{"formula": "Nb3Au5", "sg": "Im-3m", "xc": "DFT-PBEsol", "volume of the unit cell (Z = 2) [Å³]": 278.9, "volume per atom [Å³]": 17.43}
{"formula": "ZrHfCN", "sg": "#119", "xc": "DFT-r2SCAN", "volume of the unit cell [Å³]": 196.9, "number of formula units Z": 4}
{"formula": "Bi₂TeS₂", "sg": "#166", "xc": "r²SCAN+rVV10", "volume of the unit cell (hexagonal axes, 15 atoms) [Å³]": 433.9}
{"formula": "GeS", "sg": "#187", "xc": "DFT (LDA)", "volume of the unit cell (2 atoms) [Å³]": 38.11}
{"formula": "Sn₅SiGe₆", "sg": "#157", "xc": "PET-MAD-S 1.6 (machine-learned potential)", "volume of the unit cell (Z = 1) [Å³]": 330.3, "volume per atom [Å³]": 27.53}
{"formula": "Ti3InAl2", "sg": "P4/mmm", "xc": "r²SCAN+SOC", "volume of the unit cell (Z = 1) [Å³]": 102.0}
{"formula": "BaAu₂", "sg": "#191", "xc": "DFT-PBEsol", "volume of the unit cell (Z = 1) [Å³]": 81.69}
{"formula": "La2Hg6SiGe", "sg": "Amm2", "xc": "DFT-PBEsol", "volume of the unit cell [Å³]": 465.2, "number of formula units Z": 2}
{"formula": "TiGe2", "sg": "P6222", "xc": "DFT-HSE06", "volume of the unit cell [Å³]": 140.5, "number of atoms in the cell": 9}
{"formula": "MgZr₂Rh", "sg": "#99", "xc": "DFT-r2SCAN", "volume of the unit cell (Z = 1) [Å³]": 78.68, "volume per atom [Å³]": 19.67}
{"formula": "RbLiO₂", "sg": "#194", "xc": "DFT-PBEsol", "volume of the unit cell [Å³]": 111.6, "number of formula units Z": 2, "volume per atom [Å³]": 13.95}
{"formula": "Pd₆Si₂Ge", "sg": "#174", "xc": "DFT-PBEsol", "volume of the unit cell [Å³]": 127.4, "number of formula units Z": 1, "volume per atom [Å³]": 14.16}
{"formula": "Cu₂SiSe₃", "sg": "#36", "xc": "r²SCAN+rVV10", "volume of the unit cell (24 atoms) [Å³]": 490.1}
{"formula": "Ti3N2H", "sg": "Immm", "xc": "DFT-r2SCAN", "volume of the unit cell [Å³]": 112.8, "number of formula units Z": 2}
{"formula": "ScBe₂C₂", "sg": "#139", "xc": "DFT-r2SCAN", "volume of the unit cell (10 atoms) [Å³]": 84.60}
{"formula": "Cu₃AuAg₆", "sg": "#5", "xc": "EAM (force field)", "volume of the unit cell [Å³]": 314.3, "number of atoms in the cell": 20}
{"formula": "Sn₅Ge₄Si₃", "sg": "#8", "xc": "DFT-r2SCAN", "volume of the unit cell (24 atoms) [Å³]": 646.0, "volume per atom [Å³]": 26.92}
{"formula": "IrCo₃Ni", "sg": "#44", "xc": "PET-OMat-S (machine-learned potential)", "volume of the unit cell (Z = 2) [Å³]": 116.4, "volume per atom [Å³]": 11.64}
{"formula": "Zn₄PbTe₅", "sg": "#166", "xc": "DFT-r2SCAN", "volume of the unit cell (hexagonal axes, Z = 3) [Å³]": 763.7}
{"formula": "antifluorite Li₂O", "xc": "PET-OMat-S (machine-learned potential)", "volume of the unit cell [Å³]": 99.05, "number of formula units Z": 4}
{"formula": "Mg₂SCl₂", "sg": "#164", "xc": "PET-OMAD-S+D3(BJ) (machine-learned potential)", "volume of the unit cell (5 atoms) [Å³]": 96.17, "volume per atom [Å³]": 19.23}
{"formula": "Sr₂MgFeSi₄O₁₂", "sg": "#79", "xc": "DFT-r2SCAN", "volume of the unit cell [Å³]": 541.6, "number of atoms in the cell": 40}
{"formula": "Ac₂C₂N", "sg": "#12", "xc": "DFT-r2SCAN", "volume of the unit cell (10 atoms) [Å³]": 199.4}
{"formula": "TiC", "sg": "R3m", "xc": "DFT-PBEsol", "volume of the unit cell (hexagonal axes, Z = 12) [Å³]": 316.6}